Simulation summary

Ta3V (Pmm2) | r2SCAN | unit cell volume: 618.5 Å³ | number of atoms in the cell: 36
fluorite TiO2 (Fm-3m) | WC | conventional cell volume (12 atoms): 109.8 Å³
MgIn2As2 (P6_3/mmc) | r2SCAN | unit cell volume (Z = 2): 248.4 Å³
Bi7Si (Pm-3m) | PET-OMat-S (machine-learned potential) | volume of the conventional unit cell (Z = 1): 266.6 Å³ | volume per atom: 33.32 Å³
ZnO (Immm) | r2SCAN | volume of the conventional unit cell (52 atoms): 581.4 Å³ | volume per atom: 11.18 Å³
SrF2 (Pnma) | HSE06 | unit-cell volume: 179.3 Å³ | number of atoms in the cell: 12
K2MgO2 (Ibam) | r2SCAN | volume of the unit cell: 336.8 Å³ | number of formula units Z: 4 | volume per atom: 16.84 Å³
CaCdZn2Br8 (P-1) | PET-OMAD-S+D3(BJ) (machine-learned potential) | volume of the conventional unit cell (Z = 1): 307.8 Å³ | volume per atom: 25.65 Å³